Simulation summary

- Rb2PdP2 (Cmcm): DFT (PBE) magnetic moment 0.00 μB/formula unit
- BeRuSi (I4mm): DFT (PBE) magnetic moment 0.00 μB/formula unit
- tetragonal perovskite strontium stannate: HSE06 hybrid DFT magnetic moment 0.00 μB/formula unit
- InFe₂Dy₆ (Immm): r2SCAN meta-GGA (remark: 4f moments left out; the magnetic order is undecided) magnetic moment 2.29 μB/formula unit
- Sr₃SbBO₃ (P6₃/mmc): r2SCAN meta-GGA magnetic moment 0.00 μB/formula unit
- Ag₃Cu₂La (P6/mmm): r2SCAN meta-GGA magnetic moment 0.00 μB/formula unit
- Bi₂S₃ (bismuth(III) sulfide) (R-3m): r2SCAN+rVV10 magnetic moment 0.00 μB/formula unit
- defect chalcopyrite CdAl2Se4 (I-4): r2SCAN+rVV10 magnetic moment 0.00 μB/formula unit
- RuIn₂SrO₆ (R3): r2SCAN meta-GGA (remark: the magnetic order is undecided) magnetic moment 2.02 μB/formula unit
- Au2RuO3 (C2/m): r2SCAN meta-GGA magnetic moment 0.00 μB/formula unit
- Co₃Ge (Fm-3m): r2SCAN+rVV10 magnetic moment 4.35 μB/formula unit
- Mn₂CoO₆ (Cmce): r2SCAN+U+rVV10 magnetic moment 7.00 μB/formula unit
- Bi₂TeSe₆ (C2): r2SCAN+rVV10 magnetic moment 0.00 μB/formula unit
- NaSbTeO₆ (P321): r2SCAN+rVV10 magnetic moment 0.00 μB/formula unit
- MnAl3 (Pm-3m): DFT-LDA (remark: other calculations of this phase find no net moment) magnetic moment 1.80 μB/formula unit
- Cr₂AlCuS₆ (R3): DFT (PBEsol) (remark: another spin order may be lower) magnetic moment 4.09 μB/formula unit